DFT-PBEsol gives ScAgO3 (scandium silver oxide) in Pm-3m a unit cell volume of 61.18 Å³ and a number of formula units Z of 1.
DFT-PBEsol gives SnGeSe4 in P-42c a unit cell volume of 338.4 Å³, a number of formula units Z of 2 and a volume per atom of 28.20 Å³.
DFT-r2SCAN gives In2GaAs3 in Imm2 a unit cell volume of 317.7 Å³, a number of formula units Z of 2 and a volume per atom of 26.48 Å³.
PET-OMAD-S (machine-learned potential) predicts that Sn2CGe in P-4m2 has a unit cell volume of 86.52 Å³ and a number of formula units Z of 1.
DFT (LDA) predicts that In2CS in I-42d has a unit cell volume of 322.3 Å³ and a number of formula units Z of 4.
PET-OMat-S (machine-learned potential) gives the Co-Ni-Cu compound CoNi3Cu3 in Imm2 a unit cell volume (14 atoms) of 156.5 Å³.
DFT-r2SCAN predicts that BeZn2S3 (beryllium zinc sulfide) in Imm2 has a unit cell volume of 212.6 Å³ and a number of atoms in the cell of 12.
r2SCAN+rVV10 predicts that BaCu2As4 (barium copper arsenide) in I4/mmm has a unit cell volume (Z = 2) of 311.9 Å³.
DFT-r2SCAN gives Ca2Os2O7 (calcium osmium oxide) in Imm2 a unit cell volume (Z = 4) of 540.8 Å³ and a volume per atom of 12.29 Å³.
DFT-PBE predicts that InAlO3 (indium aluminum oxide) in R32 has a unit cell volume (hexagonal axes) of 326.3 Å³, a number of formula units Z of 6 and a volume per atom of 10.88 Å³.
r2SCAN+U gives Tl3UBr6 in P21/c a unit cell volume of 753.6 Å³, a number of atoms in the cell of 20 and a volume per atom of 37.68 Å³.
MACE-MPA-0 (machine-learned potential) gives SrHf3O6 in P4/mmm a unit cell volume (10 atoms) of 139.4 Å³ and a volume per atom of 13.94 Å³.